Calculations on trigonal gallium aluminum phosphide Ga₂AlP₃ in No. 156 with GGA-PBEsol yield a volume of the conventional unit cell (Z = 1) of 121.2 Å³.
With r²SCAN, we obtain for triclinic tantalum hafnium niobium carbide Ta₄HfNb₃C₄ in No. 1 a cell volume V of 170.3 Å³, a number of formula units Z of 1 and a volume per atom of 14.19 Å³.
Calculations on Sr3GeSi2O9 in C2/c with r2SCAN+rVV10 yield a volume of the unit cell (60 atoms) of 903.6 Å³ and a volume per atom of 15.06 Å³.
Calculations on Mn2NiPtSb2 in R3m with r²SCAN yield a cell volume (hexagonal axes, Z = 3) of 333.4 Å³.
Calculations on tetragonal BaSb₇O₉ in No. 123 with HSE06 yield a cell volume of 273.0 Å³ and a number of formula units Z of 1.
Calculations on rhombohedral PbMnO₃ (lead manganite) in No. 166 with r2SCAN+U yield a unit cell volume (hexagonal axes, Z = 18) of 1207 Å³ and a volume per atom of 13.41 Å³.
With r2SCAN+rVV10, we obtain for tetragonal TlAsO₄ (thallic arsenate) in No. 88 a cell volume (24 atoms) of 277.9 Å³ and a volume per atom of 11.58 Å³.
With r²SCAN, we obtain for Hf2ZrGeO8 in Pmm2 a cell volume V (Z = 1) of 131.1 Å³.
Calculations on hexagonal YNiPb intermetallic in No. 194 with r2SCAN+rVV10 yield a unit cell volume (Z = 2) of 125.9 Å³.
Calculations on SrAg2SiO3Se in P1 with GGA-PBEsol (remark: doubtful: it relaxed to a cell whose proportions differ from the given one's by over 8%) yield a unit cell volume of 134.2 Å³ and a number of formula units Z of 1.
Calculations on tetragonal Co₂NbTaSiGe in No. 82 with PET-OMat-S (machine-learned potential) yield a volume of the unit cell (24 atoms) of 365.5 Å³.
Calculations on hexagonal lithium carbide LiC₆ in No. 191 with r²SCAN yield a unit-cell volume of 59.08 Å³ and a number of atoms in the cell of 7.
With GGA-PBEsol, we obtain for CaCdF4 in R-3m a volume of the unit cell (hexagonal axes) of 236.5 Å³ and a number of formula units Z of 3.
With r²SCAN, we obtain for orthorhombic CmBO₃ in No. 62 a unit cell volume of 232.4 Å³, a number of atoms in the cell of 20 and a volume per atom of 11.62 Å³.
Calculations on orthorhombic TiO₂ (titanium(IV) oxide) in No. 62 with SevenNet-l3i5 (machine-learned potential) yield a unit-cell volume of 205.6 Å³ and a number of formula units Z of 4.
With r2SCAN+rVV10, we obtain for 1T'-tantalum(IV) telluride a unit cell volume (18 atoms) of 482.4 Å³.